{"compound": "Hf1 Ru4 Si4 Ti1", "space_group": "P4/mmm", "method": "BLYP", "cell volume [Å³]": 162.0, "number of formula units Z": 1}
{"compound": "Ir3Pd5", "space_group": "P4/mmm", "method": "vdW-DF2", "volume of the conventional unit cell [Å³]": 131.7, "number of formula units Z": 1, "volume per atom [Å³]": 16.46}